BaK2S2 (P-3m1) | DFT (PBE) | unit cell volume: 166.7 Å³ | number of atoms in the cell: 5 | volume per atom: 33.35 Å³
Pd$_2$TeSe$_3$ (No. 4) | PET-OMat-S (machine-learned potential) | volume of the conventional unit cell: 261.4 Å³ | number of formula units Z: 2 | volume per atom: 21.79 Å³
InAl3N4 (Cm) | r2SCANh | unit cell volume: 184.6 Å³ | number of formula units Z: 2 | volume per atom: 11.54 Å³
La2MgPtO6 (P21/c) | DFT (r2SCAN) | cell volume: 249.6 Å³ | number of atoms in the cell: 20